Q: What does r2SCAN meta-GGA give for Ca3InN3 (space group Cmcm)?
A: The conduction-band effective mass along a is 0.19 mₑ, the electron effective mass along the b axis is 0.29 mₑ and the electron effective mass me* along the c direction is 0.44 mₑ.

Task: estimate the r2SCAN meta-GGA result for LiAlAs2O7 (space group C2).
Answer: conduction-band effective mass at 32° from the c axis 0.43 mₑ, conduction-band effective mass 32° off the bc-plane normal 0.50 mₑ and electron effective mass along the b axis 0.54 mₑ